| crystal | symmetry | theory | result |
|---|---|---|---|
| orthorhombic KHgIn | Pnma, no. 62 | r2SCAN meta-GGA | unit cell volume 368.4 Å³; number of formula units Z 4 |
| cubic MoZn12 | Im-3, no. 204 | DFT (PBEsol) | unit cell volume (26 atoms) 387.2 Å³ |
| rhombohedral CaAg2Au3 | R3m, no. 160 | PET-OMAD-S (machine-learned potential) | volume of the conventional unit cell (hexagonal axes, Z = 3) 345.5 Å³ |
| Pt2GeSi | P21/m | PET-OMat-S (machine-learned potential) | conventional cell volume (8 atoms) 128.8 Å³ |
| tetragonal Zr2RuIrSb2 | P-4m2, no. 115 | r2SCAN meta-GGA | unit cell volume 126.5 Å³; number of formula units Z 1; volume per atom 21.08 Å³ |
| orthorhombic CsNiS2 | Immm, no. 71 | r2SCAN meta-GGA | unit cell volume 443.4 Å³; number of atoms in the cell 16 |
| PbBeZnSe3 | P3m1 | PET-OMat-S (machine-learned potential) | unit-cell volume (Z = 1) 153.0 Å³; volume per atom 25.50 Å³ |
| tetragonal ScAlN2 | P4/mmm, no. 123 | r²SCAN+rVV10 | unit cell volume 40.04 Å³; number of formula units Z 1 |
| orthorhombic LuScSe2BrCl | Pmm2, no. 25 | vdW-DF | unit cell volume 172.7 Å³; number of formula units Z 1 |
| monoclinic Sr2ZrNbO6 | P21/c, no. 14 | r2SCAN meta-GGA | cell volume V (Z = 2) 269.8 Å³ |
| Heusler FeCo2Ga | - | r2SCAN meta-GGA | volume of the conventional unit cell (16 atoms) 182.4 Å³; volume per atom 11.40 Å³ |
| defect chalcopyrite CdGa2Te4 | I-4, no. 82 | r²SCAN+rVV10 | volume of the unit cell 447.3 Å³; number of formula units Z 2 |